Calculated properties

SrS$_2$ in I4/mcm; PET-OMAD-S (machine-learned potential); entropy (298.15 K) 97.98 J/(mol K)
BeHgTe2 in I-42d; r²SCAN+rVV10; heat capacity at constant volume (50 K) 43.2 J/(mol K); heat capacity at constant volume (100 K) 65.2 J/(mol K); heat capacity at constant volume (200 K) 83.6 J/(mol K); heat capacity at constant volume (298 K) 90.8 J/(mol K); heat capacity at constant volume (600 K) 97.2 J/(mol K); heat capacity at constant volume (1000 K) 98.8 J/(mol K)
Y$_2$ScCu in Pnma; r²SCAN; energy above the convex hull 45 meV atom⁻¹; cohesive energy 4.13 eV atom⁻¹; density of states at the Fermi level 0.44 per eV per atom; band-structure Sommerfeld coefficient γ$_{band}$ 4.12 mJ/(mol K²); crystallographic density D$_x$ 4.73 g/cm3
PtNi$_3$ in R-3m; PBEsol+DMFT; Sommerfeld parameter γ 63.88 mJ/(mol K²)
B2 MgY; LDA; coefficient of linear expansion at room temperature averaged over the three principal axes 13.99 ppm/°C; mode-averaged Grüneisen parameter at room temperature 1.215; heat capacity C$_p$ at room temperature 49.64 J/(mol K); entropy (298.15 K) 72.64 J/(mol K)
Ba$_2$Ge in Fm-3m; GGA-PBEsol; frequency of the lowest Γ-point optical mode (negative values denote imaginary frequencies) 71.84 cm⁻¹; coefficient of linear expansion at room temperature averaged over the three principal axes 18.05 ppm/°C; mode-averaged Grüneisen parameter at room temperature 1.221; heat capacity C$_p$ at room temperature 75.36 J/(mol K); entropy (298.15 K) 155.67 J/(mol K)
YSc$_3$Mg$_2$ in P4/mmm; r²SCAN; energy above the convex hull 56 meV atom⁻¹; cohesive energy 3.27 eV atom⁻¹; density of states at the Fermi level 1.04 per eV per atom; band-structure Sommerfeld coefficient γ$_{band}$ 14.76 mJ/(mol K²); crystallographic density D$_x$ 2.98 g/cm3
Ca2CuGa3 in Cm; r²SCAN; energy above the convex hull 0.0 meV atom⁻¹; cohesive energy 3.26 eV atom⁻¹; density of states at the Fermi level 0.48 per eV per atom; band-structure Sommerfeld coefficient γ$_{band}$ 6.78 mJ/(mol K²); crystallographic density D$_x$ 4.83 g/cm3